Simulation summary

[G0W0 from r2SCAN, before the exciton] GaYN2 (Pmc2_1, no. 26): calculated band gap by G0W0, before the exciton = 2.31 eV